| compound | method | interfacial energy per unit area (γ_int) [J/m2] |
|---|---|---|
| YB₁₂/Ga₂AsP(001) | r2SCAN | 1.40 |
| ErGa₂/ZnO(0001̄) | r2SCAN | -3.54 |
| Pt/O-terminated diamond(110) | r2SCAN | 3.40 |
| AuSn/ZnO(0001̄) | r2SCAN | 0.93 |
| WSi₂/GaP(110) | r2SCAN | 1.72 |
| AuSb₂/InAlAs₂(001) | r2SCAN | 0.57 |
| YRh₂/AlGaN₂(101̄0) | r2SCAN | 0.91 |
| ErS/AlGaN₂(0001) | r2SCAN | 0.06 |
| TiSi2 on Si(111), with segregated Mo | r2SCAN | 1.04 |
| Sr₅Ge₃/Ge(100) | r2SCAN | 0.0348 |
| HfGe/diamond(100) | r2SCAN | 2.57 |
| PdSi/InP(110) | r2SCAN | 0.75 |